perovskite CaSnO3 by Boltzmann equation in the hybrid HSE06 -> coherence (tunnelling) conductivity normalised to total κ_L at 300 K (HSE06 + BTE) 8.11 %, highest-to-lowest directional ratio of lattice thermal conductivity κ_l at 300 K obtained by solving the BTE with HSE06 1.09, smallest eigenvalue of κ_lat (HSE06, phonon BTE, T = 300 K) 6.34 W/m-K, mean frequency-normalised phonon linewidth at 300 K from HSE06 Boltzmann transport 2.07 %, orientationally averaged κ_ph at T = 300 K from the BTE with HSE06 force constants 6.70 W/m-K, average lattice thermal conductivity at 300 K for a grain size of 20 nm (HSE06) 3.17 W/m-K; vs experimental value: thermal conductivity 3.27 W/(m K) (ceramic, 318.7 K, sample density 5.08 g/cm3, water absorption 0.57%, longitudinal heat flow)
Mg8ZnN6 (P63/mcm) by Boltzmann equation in the hybrid HSE06 -> coherence (tunnelling) conductivity normalised to total κ_L at 300 K (HSE06 + BTE) 9.41 %, highest-to-lowest directional ratio of lattice thermal conductivity κ_l at 300 K obtained by solving the BTE with HSE06 1.39, smallest eigenvalue of κ_lat (HSE06, phonon BTE, T = 300 K) 6.90 W/m-K, mean frequency-normalised phonon linewidth at 300 K from HSE06 Boltzmann transport 2.18 %, HSE06 lattice thermal conductivity κ_lat at 300 K, averaged over x, y and z 7.8 W/m-K